With r2SCAN meta-GGA, we obtain for Zr<sub>4</sub>PSe<sub>5</sub> [No. 12] an energy above hull of 32 meV/atom, a cohesive energy of 5.46 eV/atom, a states at Fermi level of 0.36 per eV per atom, an unenhanced Sommerfeld coefficient of 8.6 mJ/(mol K²) and a density of 5.66 g/cm³.
With r2SCAN meta-GGA, we obtain for Sr<sub>2</sub>Au<sub>3</sub>In<sub>4</sub>Sn [No. 115] an energy above hull of 36 meV/atom, a cohesive energy of 3.24 eV/atom, a states at Fermi level of 0.39 per eV per atom, an unenhanced Sommerfeld coefficient of 9.3 mJ/(mol K²), a density of 8.68 g/cm³ and a formation energy with spin-orbit coupling of -0.579 eV/atom.
Calculations on Sc<sub>4</sub>Bi<sub>3</sub>Sb [No. 13] with r2SCAN+rVV10 yield an energy above hull of 7 meV/atom, a cohesive energy of 4.34 eV/atom, a states at Fermi level of 0.15 per eV per atom, an unenhanced Sommerfeld coefficient of 2.88 mJ/(mol K²), a density of 7.31 g/cm³ and a formation energy with spin-orbit coupling of -0.911 eV/atom.
With r2SCAN meta-GGA, we obtain for NiPd<sub>9</sub>Cu<sub>2</sub> [No. 123] a cohesive energy of 4.14 eV/atom, a states at Fermi level of 1.06 per eV per atom, an unenhanced Sommerfeld coefficient of 30.1 mJ/(mol K²) and a density of 11.22 g/cm³.
With r2SCAN meta-GGA, we obtain for Mg<sub>2</sub>FeRh<sub>4</sub>Ge [No. 123] an energy above hull of 13 meV/atom, a cohesive energy of 4.76 eV/atom, a states at Fermi level of 0.20 per eV per atom, an unenhanced Sommerfeld coefficient of 3.84 mJ/(mol K²) and a density of 8.83 g/cm³.
Calculations on Zr<sub>4</sub>GeTe<sub>4</sub> [No. 12] with r2SCAN+rVV10 yield an energy above hull of 18 meV/atom, a cohesive energy of 5.26 eV/atom, a states at Fermi level of 0.41 per eV per atom, an unenhanced Sommerfeld coefficient of 8.64 mJ/(mol K²), a density of 6.73 g/cm³ and a formation energy with spin-orbit coupling of -1.032 eV/atom.
Calculations on Y<sub>3</sub>Mg<sub>3</sub>IrPtCu [No. 174] with r2SCAN meta-GGA yield an energy above hull of 0.0 meV/atom, a cohesive energy of 4.45 eV/atom, a states at Fermi level of 0.76 per eV per atom, an unenhanced Sommerfeld coefficient of 16.20 mJ/(mol K²), a density of 6.98 g/cm³ and a formation energy with spin-orbit coupling of -0.637 eV/atom.
With r2SCAN meta-GGA, we obtain for ZrNi<sub>4</sub>Pd [No. 216] an energy above hull of 0.0 meV/atom, a cohesive energy of 5.16 eV/atom, a states at Fermi level of 0.79 per eV per atom, an unenhanced Sommerfeld coefficient of 11.10 mJ/(mol K²) and a density of 9.40 g/cm³.
With r2SCAN meta-GGA, we obtain for AgIn<sub>4</sub>Sn [No. 70] an energy above hull of 92 meV/atom, a cohesive energy of 2.56 eV/atom, a states at Fermi level of 0.43 per eV per atom, an unenhanced Sommerfeld coefficient of 6.06 mJ/(mol K²), a density of 7.60 g/cm³ and a formation energy with spin-orbit coupling of 0.060 eV/atom.
With r2SCAN meta-GGA, we obtain for SrCaGaSn [No. 38] an energy above hull of 57 meV/atom, a cohesive energy of 3.17 eV/atom, a states at Fermi level of 0.29 per eV per atom, an unenhanced Sommerfeld coefficient of 2.68 mJ/(mol K²), a density of 4.27 g/cm³ and a formation energy with spin-orbit coupling of -0.672 eV/atom.
With r2SCAN meta-GGA, we obtain for antifluorite Li<sub>2</sub>O a vibrational entropy (50 K) of 0.3 J/(mol K), a vibrational entropy (100 K) of 3.3 J/(mol K), a vibrational entropy (200 K) of 18.0 J/(mol K), a vibrational entropy (298 K) of 35.7 J/(mol K), a vibrational entropy (600 K) of 78.0 J/(mol K) and a vibrational entropy (1000 K) of 114.0 J/(mol K). In the lab, it shows a standard entropy of 37.6 J/(mol K) (cubic, 298.15 K).
Calculations on IrF4 [Fdd2] with r2SCAN meta-GGA yield an isochoric heat capacity (50 K) of 21.5 J/(mol K), an isochoric heat capacity (100 K) of 49.5 J/(mol K), an isochoric heat capacity (200 K) of 83.0 J/(mol K), an isochoric heat capacity (298 K) of 100.0 J/(mol K), an isochoric heat capacity (600 K) of 117.0 J/(mol K) and an isochoric heat capacity (1000 K) of 122.0 J/(mol K).
With r2SCAN meta-GGA, we obtain for Ta6NbW [Cmmm] an energy above hull of 20 meV/atom, a cohesive energy of 7.78 eV/atom, a states at Fermi level of 1.15 per eV per atom, an unenhanced Sommerfeld coefficient of 21.76 mJ/(mol K²), a density of 15.96 g/cm³ and a formation energy with spin-orbit coupling of -0.016 eV/atom.
Calculations on TiVSe<sub>4</sub> [No. 10] with r2SCAN+rVV10 yield an energy above hull of 11 meV/atom, a cohesive energy of 4.51 eV/atom, a states at Fermi level of 0.29 per eV per atom, an unenhanced Sommerfeld coefficient of 4.14 mJ/(mol K²) and a density of 5.42 g/cm³.
Calculations on Ba3Co3(TeO6)(PO4)2 [P321] with r2SCAN+U yield an isochoric heat capacity (50 K) of 101 J/(mol K), an isochoric heat capacity (100 K) of 212 J/(mol K), an isochoric heat capacity (200 K) of 343 J/(mol K), an isochoric heat capacity (298 K) of 421 J/(mol K), an isochoric heat capacity (600 K) of 518 J/(mol K) and an isochoric heat capacity (1000 K) of 552 J/(mol K).
With r2SCAN+rVV10, we obtain for Ca<sub>6</sub>PdSb<sub>2</sub> [No. 189] an energy above hull of 51 meV/atom, a cohesive energy of 3.43 eV/atom, a states at Fermi level of 0.47 per eV per atom, an unenhanced Sommerfeld coefficient of 9.90 mJ/(mol K²), a density of 3.67 g/cm³ and a formation energy with spin-orbit coupling of -0.835 eV/atom.